First-principles data

AlBN2 (Pmc21, #26), -3.6% biaxial strain in the (100) plane, other dimensions held by optPBE-vdW => strain energy 49.88 meV atom⁻¹, mean in-plane stress (negative in compression) -28.61 GPa
PbSnTeSe (Pmm2, #25), -1% uniaxial strain along [100] by GGA-PBEsol => strain energy 0.482 meV atom⁻¹, tension-positive uniaxial stress -0.429 GPa